Calculated properties

rhombohedral Y<sub>3</sub>Pt<sub>2</sub> (R-3, no. 148)
functional: DFT-r2SCAN
rms Fermi velocity: 1.67 10⁵ m/s

Nb3GaN (Cmcm)
functional: DFT-r2SCAN
rms Fermi velocity: 4.22 10⁵ m/s

tetragonal Sc<sub>2</sub>Ni<sub>2</sub>Sn (P4/mbm, no. 127)
functional: DFT-r2SCAN
rms Fermi velocity: 4.18 10⁵ m/s

orthorhombic trinickel boride (Ni<sub>3</sub>B) (Pnma, no. 62)
functional: DFT-r2SCAN
rms Fermi velocity: 2.56 10⁵ m/s

hexagonal tungsten bronze KW<sub>3</sub>O<sub>9</sub> (P6/mmm, no. 191)
functional: DFT-r2SCAN
rms Fermi velocity: 8.06 10⁵ m/s

tetragonal CoNi<sub>4</sub>Ga<sub>6</sub> (P4/mmm, no. 123)
functional: DFT-r2SCAN
rms Fermi velocity: 5.20 10⁵ m/s
ω<sub>p</sub>,max/ω<sub>p</sub>,min: 1.09

FeNiSb2 (P-3m1)
functional: DFT-r2SCAN
rms Fermi velocity: 4.80 10⁵ m/s

cubic Zr<sub>3</sub>Cu<sub>3</sub>Sb<sub>4</sub> (I-43d, no. 220)
functional: DFT-r2SCAN
rms Fermi velocity: 2.12 10⁵ m/s